First-principles data

According to GGA-PBEsol, Ni3Ga4 (C2/m) has a conventional cell volume of 196.6 Å³ and a number of atoms in the cell of 14.